- Ba2SrWO6 [R-3, #148], O vacancy: DD-RSH-CAM (remark: further charges may be stable) double donor level (+2/+1) above Ev 4.63 eV, double donor level (+2/+1) below Ec 1.12 eV, donor level (+1/0) above Ev 5.12 eV
- CaSi(BO3)2 [R-3], P on Si's site: DFT-HSE06 transition level (+1/-1) above Ev 5.39 eV, transition level (+1/-1) below Ec 2.46 eV
- SrAl2Sb2O7 [R32, #155], Sb-on-Al antisite: r2SCAN with HSE06 band edges (remark: further charges may be stable) double donor level (+2/+1) above Ev 0.99 eV, double donor level (+2/+1) below Ec 3.38 eV, donor level (+1/0) above Ev 1.44 eV, donor level (+1/0) below Ec 2.93 eV
- Ba2GaGeN [P21/m], K on Ba's site, site 2e at 0.19 0.25 0.38: DFT-HSE06 acceptor level (0/-1) above Ev 0.00 eV, acceptor level (0/-1) below Ec 0.38 eV
- γ-B, C substitutional, 4g site at (0.15, 0.23, 0): r2SCAN with HSE06 band edges (remark: further charges may be stable) donor level (+1/0) above Ev 2.17 eV, donor level (+1/0) below Ec 0.04 eV [experimental value: B (beta-rhombohedral, R-3m): defect level below the conduction band = 0.32 eV (single crystal, for C, donor)]
- ScAlTeO6 [P-31c, #163], Mg-for-Al substitution: DFT-HSE06 (remark: further charges may be stable) acceptor level (0/-1) above Ev 0.76 eV, acceptor level (0/-1) below Ec 4.53 eV
- Ga3AlO6 [R-3], N on O's site, site 18f at 0.0 0.3 0.38: DFT-HSE06 (remark: further charges may be stable) transition level (+3/+1) above Ev 1.32 eV, transition level (+3/+1) below Ec 3.97 eV, donor level (+1/0) above Ev 1.63 eV, donor level (+1/0) below Ec 3.65 eV, acceptor level (0/-1) above Ev 2.26 eV, acceptor level (0/-1) below Ec 3.03 eV
- hexagonal GaTe [P63/mmc], F on Te's site: DD-RSH-CAM donor level (+1/0) above Ev 0.21 eV, donor level (+1/0) below Ec 0.90 eV, acceptor level (0/-1) above Ev 0.36 eV, acceptor level (0/-1) below Ec 0.75 eV
- Cu2CdGeTe4 [I-42m, #121], Pr-for-Cd substitution: DFT-HSE06 (remark: 4f levels left out) donor level (+1/0) above Ev 0.67 eV, donor level (+1/0) below Ec 0.02 eV
- Ga4SiO8 [C2/m, #12], O vacancy, site multiplicity 4, Wyckoff letter i, coordinates 0.35, 0, 0.54: DD-RSH-CAM (remark: further charges may be stable) transition level (+2/0) above Ev 4.13 eV, transition level (+2/0) below Ec 2.20 eV
- Be5Te3Se2 [I-4m2, #119], Li-for-Be substitution, 2a position with (x, y, z) = (0, 0, 0): DD-RSH-CAM acceptor level (0/-1) above Ev 0.11 eV, acceptor level (0/-1) below Ec 2.85 eV
- CaZrGeO5 [P-1, #2], H interstitial: DFT-HSE06 transition level (+1/-1) above Ev 4.44 eV, transition level (+1/-1) below Ec 1.22 eV
- Mg2GeO4 [Fd-3m], N on O's site: r2SCAN with HSE06 band edges donor level (+1/0) above Ev 1.71 eV, donor level (+1/0) below Ec 3.52 eV, acceptor level (0/-1) above Ev 3.14 eV, acceptor level (0/-1) below Ec 2.08 eV
- Al2Se3 [Cc, #9], Al interstitial: DD-RSH-CAM (remark: further charges may be stable) transition level (+3/+1) above Ev 1.61 eV, transition level (+3/+1) below Ec 1.88 eV, transition level (+1/-1) above Ev 2.80 eV, transition level (+1/-1) below Ec 0.69 eV, transition level (-1/-3) above Ev 3.05 eV, transition level (-1/-3) below Ec 0.44 eV
- HfZrO4 [Pc], Al on Zr's site next to Sc on Hf's site, an ordered alloy: PBE0 (remark: Al_Zr–Sc_Hf(+2) can rearrange into a lower defect; the host may rearrange around Al_Zr–Sc_Hf(+2); the host may rearrange around Al_Zr–Sc_Hf(0); Al_Zr–Sc_Hf can rearrange into a lower defect) transition level (+2/0) above Ev 0.82 eV
- monoclinic Ga2O3, vacancy–Be defect pair (V_O–Be_Ga): DFT-HSE06 transition level (+1/-1) above Ev 3.57 eV, transition level (+1/-1) below Ec 0.62 eV
- ScTiSbO6 [P-31c, #163], F-for-O substitution: DFT-HSE06 donor level (+1/0) above Ev 3.76 eV, donor level (+1/0) below Ec 0.67 eV, acceptor level (0/-1) above Ev 3.77 eV, acceptor level (0/-1) below Ec 0.66 eV
- Cu2BeSiS4 [I-42m, #121], Cr-for-Cu substitution: r2SCAN with HSE06 band edges (remark: further charges may be stable) double donor level (+2/+1) above Ev 0.06 eV, double donor level (+2/+1) below Ec 2.65 eV, donor level (+1/0) above Ev 0.98 eV, donor level (+1/0) below Ec 1.73 eV, transition level (0/-2) above Ev 2.55 eV, transition level (0/-2) below Ec 0.16 eV
- Cu2Ga2TeS3 [C2, #5], N-for-Te substitution: r2SCAN with HSE06 band edges acceptor level (0/-1) above Ev 0.05 eV, acceptor level (0/-1) below Ec 1.72 eV
- Nb28.57O71.43 glass, Ag-for-Nb substitution, site average: DFT-HSE06 (remark: this method failed its lab check; a learned potential made the glass) acceptor level (0/-1) above Ev 1.68 eV, acceptor level (0/-1) below Ec 2.63 eV, double acceptor level (-1/-2) above Ev 2.18 eV, double acceptor level (-1/-2) below Ec 2.13 eV, triple acceptor level (-2/-3) above Ev 1.95 eV, triple acceptor level (-2/-3) below Ec 2.36 eV
- Na3Sn2ClF6 [R-3c, #167], Na vacancy, Wyckoff site 12c, atomic coordinates 0, 0, 0.18: DFT-HSE06 transition level (+1/-1) above Ev 1.64 eV, transition level (+1/-1) below Ec 2.59 eV
- Rb2Bi2(SeO3)3F2 [Cm, #8], F vacancy: r2SCAN with HSE06 band edges (remark: further charges may be stable) transition level (+1/-1) above Ev 2.88 eV, transition level (+1/-1) below Ec 1.65 eV
- C21H14BrClN2 [P-1, #2], H vacancy, site multiplicity 2, Wyckoff letter i, coordinates 0.3, 0.9, 0.09: r2SCAN+rVV10 with HSE06 band edges (remark: further charges may be stable) donor level (+1/0) above Ev 0.56 eV, donor level (+1/0) below Ec 3.45 eV, acceptor level (0/-1) above Ev 3.21 eV, acceptor level (0/-1) below Ec 0.80 eV
- CoNbO4 [C2/m], Co vacancy: DFT-HSE06 donor level (+1/0) above Ev 0.06 eV, donor level (+1/0) below Ec 3.31 eV, transition level (0/-2) above Ev 1.34 eV, transition level (0/-2) below Ec 2.03 eV, triple acceptor level (-2/-3) above Ev 1.67 eV, triple acceptor level (-2/-3) below Ec 1.69 eV